Calculations on tetragonal Ti2Ag (I4/mmm) (-1.5% equibiaxial strain in (001)) with DFT-PBEsol yield a phonon-limited basal-plane resistivity at 300 K of 29.33 μΩ·cm, a phonon contribution to the c-axis resistivity at 300 K of 21.95 μΩ·cm, an electron-phonon mass enhancement parameter λ of 0.415 and a mean free path l_e of conduction electrons at 300 K of 5.680 nm. With DFT-PBE, we obtain for hexagonal Be3Al2C3 (P6_3/mmc) a volumetric mass density of 2.72 g/cc, a formation energy with respect to competing phases of 92 meV/atom and a cohesive energy of the solid of 5.28 eV atom⁻¹.